Calculated properties

- Th3As4 [I-43d]: derived from the RPA on the volume (on r2SCAN's orbitals) volumetric thorium density ρ_Th (RPA) 6.62 g/cm³